formula; space group; theory; remark; result
Rb2LiBiCl6; No. 225; HSE06; -; "unit cell volume 1171 Å³; number of atoms in the cell 40"
Mn2Fe; I4/mmm; r2SCAN; -; "unit cell volume 77.94 Å³; number of formula units Z 2"
MgZn6O7; No. 12; PBE; -; unit cell volume (28 atoms) 282.1 Å³
Sn2Ge5Si; No. 160; r2SCAN; -; "unit cell volume (hexagonal axes) 609.8 Å³; number of formula units Z 3"
La4AuZn2Al; No. 12; r2SCAN; -; unit cell volume (Z = 6) 1292 Å³
Bi2RuFeO6; No. 146; SevenNet-0 (machine-learned potential); -; "unit cell volume (hexagonal axes) 394.8 Å³; number of formula units Z 3; volume per atom 13.16 Å³"
La2Ti2O5Se2; No. 12; r2SCAN; -; unit cell volume (Z = 2) 378.8 Å³
NaBa3NbO6; No. 167; r2SCAN; -; "unit cell volume (hexagonal axes) 1094 Å³; number of formula units Z 6"
KCu3S2; C2/m; r2SCAN; -; unit cell volume (24 atoms) 427.9 Å³
HfWZr2S8; No. 12; GFN1-xTB (tight binding); -; "unit cell volume 546.9 Å³; number of formula units Z 2"
LaNi2Ge2; I4/mmm; PET-OMat-S (machine-learned potential); -; unit cell volume (10 atoms) 175.2 Å³
MoReS4; R3m; r2SCAN+D3(BJ); -; "unit cell volume (hexagonal axes) 324.0 Å³; number of atoms in the cell 18; volume per atom 18.00 Å³"
SrMg3Be4Si8P16; P-4; LAK; -; "unit cell volume 627.2 Å³; number of atoms in the cell 32"
Cu4SiGeSe6; No. 8; r2SCAN; -; "unit cell volume 507.9 Å³; number of formula units Z 2; volume per atom 21.16 Å³"
La2NdYPd4; No. 8; rVV10+U; -; unit cell volume (16 atoms) 402.3 Å³
Cd2Zn3S3Te2; Cm; PBEsol; -; "unit cell volume 488.7 Å³; number of formula units Z 2"
zinc-blende CdO; -; r2SCAN; -; unit cell volume (8 atoms) 132.2 Å³
HgCdZn2Se4; Pmm2; PBEsol; -; "unit cell volume 202.2 Å³; number of formula units Z 1"
Gd3Pt2AuBi3; No. 156; r2SCAN; -; unit cell volume (9 atoms) 236.6 Å³
PbB4O7; No. 31; r2SCAN; -; "unit cell volume 205.7 Å³; number of formula units Z 2; volume per atom 8.570 Å³"
InSc5GaN7; No. 8; PET-OMat-S+D3(BJ) (machine-learned potential); -; "unit cell volume 314.2 Å³; number of atoms in the cell 28"
LaMg2; No. 194; r2SCAN; -; "unit cell volume (12 atoms) 339.5 Å³; volume per atom 28.29 Å³"
TiAu2; No. 139; rVV10; -; "unit cell volume 105.9 Å³; number of formula units Z 2; volume per atom 17.65 Å³"
Zr2TaC2N; No. 164; r2SCAN; -; "unit cell volume 72.20 Å³; number of atoms in the cell 6"
TaAl3; No. 123; EAM (force field); doubtful: it relaxed to a cell whose proportions differ from the given one's by over 8%; "unit cell volume (4 atoms) 68.72 Å³; volume per atom 17.18 Å³"
MgRu4Ga3; No. 166; PBEsol; -; "unit cell volume (hexagonal axes) 329.4 Å³; number of formula units Z 3; volume per atom 13.72 Å³"
VCu2Ni; I-4m2; SevenNet-l3i5 (machine-learned potential); -; unit cell volume (Z = 2) 94.73 Å³
YbCl2; No. 61; BLYP; -; "unit cell volume 658.8 Å³; number of formula units Z 8"
RbYSeTe; R3m; PBEsol; -; "unit cell volume (hexagonal axes) 391.3 Å³; number of formula units Z 3; volume per atom 32.61 Å³"
ThY; No. 221; PBEsol+U; -; "unit cell volume (Z = 1) 61.67 Å³; volume per atom 30.84 Å³"
SnGe3Si8; Cm; PBE; -; "unit cell volume (Z = 2) 534.9 Å³; volume per atom 22.29 Å³"
LiCu2AlP2; No. 72; vdW-DF3-opt2; -; "unit cell volume 424.3 Å³; number of formula units Z 4; volume per atom 17.68 Å³"